Crystal & Space group & Functional & Remark & Result \\
\hline
bromine nitrate (NO$_3$Br) & P2$_1$2$_1$2$_1$, orthorhombic & r2SCAN+D4 & - & conventional cell volume 313.4 Å³; number of atoms in the cell 20; volume per atom 15.67 Å³ \\
Cd$_3$Mg$_3$S$_2$Se$_4$ & P3m1, trigonal & N12 & - & conventional cell volume (12 atoms) 309.1 Å³; volume per atom 25.76 Å³ \\
BaCaSi & P4/nmm, tetragonal & optB86b-vdW & - & conventional cell volume (Z = 2) 195.5 Å³ \\
YGe2NbO8 & I-4 & SevenNet-l3i5 (machine-learned potential) & - & conventional cell volume 264.1 Å³; number of formula units Z 2; volume per atom 11.00 Å³ \\
InSb$_3$SeTe$_5$ & Pm, monoclinic & PET-OMat-S+D3(BJ) (machine-learned potential) & - & conventional cell volume 302.4 Å³; number of atoms in the cell 10 \\
gallium(III) sulfide (Ga$_2$S$_3$) & Imm2, orthorhombic & DFT (LDA) & - & conventional cell volume 205.8 Å³; number of formula units Z 2; volume per atom 20.58 Å³ \\
Ti2NbNi3Cu3Al3 & Imm2 & PET-MAD-S 1.6 (machine-learned potential) & - & conventional cell volume 313.2 Å³; number of formula units Z 2; volume per atom 13.05 Å³ \\
Ge₃SSeTe & I4mm & DFT (PBE) & - & conventional cell volume (Z = 2) 290.7 Å³ \\
Y$_3$RuZn$_2$ & P4/mmm, tetragonal & DFT (r2SCAN) & - & conventional cell volume (6 atoms) 129.7 Å³; volume per atom 21.62 Å³ \\
K3TeF & Pm-3m & PET-OMat-S (machine-learned potential) & - & conventional cell volume 151.4 Å³; number of atoms in the cell 5 \\
Sc$_2$ZrRu$_3$ & P4/mmm, tetragonal & DFT (r2SCAN) & - & conventional cell volume (Z = 1) 99.96 Å³; volume per atom 16.66 Å³ \\
Ag$_5$In$_3$ & C2/m, monoclinic & DFT (PBEsol) & doubtful: the cells may differ in a second way, such as a distortion that only some of them made, so their differences needn't come from the stated change & conventional cell volume 300.7 Å³; number of atoms in the cell 16 \\
lanthanum copper oxysulfide (LaCuOS) & P-6m2, hexagonal & PET-MAD-S 1.6 (machine-learned potential) & - & conventional cell volume (Z = 1) 79.71 Å³ \\
Sc$_2$CF & R-3m, rhombohedral & DFT (PBEsol) & - & conventional cell volume (hexagonal axes, Z = 3) 152.3 Å³; volume per atom 12.69 Å³ \\
BiSc2F3 & Amm2 & r2SCAN+rVV10 & - & conventional cell volume (Z = 4) 464.9 Å³ \\
chalcopyrite silver indium telluride & - & DFT (PBE) & - & conventional cell volume (Z = 4) 560.6 Å³; volume per atom 35.04 Å³ \\
ScZrSnC & P-6m2, hexagonal & BEEF-vdW & - & conventional cell volume (Z = 2) 146.5 Å³ \\
MgZn2Cd2O5 & Cm & SevenNet-0 (machine-learned potential) & - & conventional cell volume 281.1 Å³; number of atoms in the cell 20 \\
Ba$_6$TiO$_8$ & Fm-3m, cubic & rigid-ion Morse (force field) & - & conventional cell volume 1231 Å³; number of formula units Z 4; volume per atom 20.52 Å³ \\
Cu$_5$ZnO$_6$ & P-3m1, trigonal & DFT (PBEsol) & - & conventional cell volume 110.8 Å³; number of atoms in the cell 12 \\
Al$_3$P$_2$As & P3m1, trigonal & DFT (LDA) & - & conventional cell volume (Z = 1) 124.7 Å³ \\
InGaAlP$_3$ & Imm2, orthorhombic & GFN1-xTB (tight binding) & - & conventional cell volume 277.6 Å³; number of atoms in the cell 12 \\
Er$_2$CdGe$_2$ & P4/mbm, tetragonal & DFT (r2SCAN) & - & conventional cell volume 215.8 Å³; number of formula units Z 2 \\
Sr$_4$NiZn$_3$ & Pmm2, orthorhombic & DFT (PBEsol) & - & conventional cell volume (8 atoms) 228.4 Å³ \\